When Ag2Al4IrPt (space group P4mm, no. 99) (+3% uniaxial strain along [100]) is calculated with MACE-MPA-0 (machine-learned potential), the strain energy per atom is 3.002 meV atom⁻¹ and the σ (uniaxial, tension positive) is 1.806 GPa.
We ran DFT (r2SCAN) on the 193Ir Mössbauer spectrum of LaIrGeP (space group P4/nmm) and found that its iridium isomer shift referenced to metallic iridium is -0.71 mm/s.
When conduction electrons in zincospiroffite (O8Te3Zn2) is calculated with r2SCAN+SOC, the S at carrier concentration 1e+18 cm⁻³ and T = 600 K is -736 μV/K, the S at carrier concentration 1e+19 cm⁻³ and T = 600 K is -537 μV/K, the S at carrier concentration 1e+20 cm⁻³ and T = 600 K is -338 μV/K and the S at carrier concentration 1e+21 cm⁻³ and T = 600 K is -138 μV/K.
When rubidium telluride (space group P6_3/mmc, no. 194) is calculated with r2SCAN+rVV10, the formation energy relative to the convex hull is 10 meV atom⁻¹, the energy of cohesion is 2.58 eV/atom, the volumetric mass density is 4.00 g/cm³ and the energy of formation including the spin-orbit interaction is -1.183 eV/atom. Experimentally, Rb2Te (phase not stated) has a density of 3.62 g/cm³ (pycnometric).
When AuInNi (space group Imma, no. 74) is calculated with DFT (r2SCAN), the N(E) within ~0.2 eV of EF is 0.441 states/eV per atom.
When Fm-3m LaSb(100) grown on C2/c YNbO4(010) is calculated with r2SCAN+rVV10, the minimum distance across the interface d_min is 2.42 Å and the interface dipole is -0.01 eV.
When Al4Fe3Ni (space group P4/mmm, no. 123) is calculated with DFT (r2SCAN), the plasma energy ħω_p is 3.04 eV, the Fermi-surface rms average of vF is 3.83 ×10⁵ m/s, the λ × ρ0 is 22.0 ×10⁻¹⁶ Ω m², the minimum plasma frequency is 2.91 eV, the max. plasma freq. is 3.11 eV and the best-axis ρλ is 20.8 ×10⁻¹⁶ Ω m².
We ran DFT (r2SCAN) on the AsBrI6Mg2 (131) surface (space group C2/m, no. 12) and found that its E_surf is 0.11 J m⁻².